Calculated properties

intermetallic NbW₅ in Cmmm, S interstitial (Sᵢ)
functional: r²SCAN
excess volume of the cell with one added S atom over the pristine cell: 19.7 Å³
Δμ_tot of the cell upon incorporation of a single S atom: 0.00 Bohr magnetons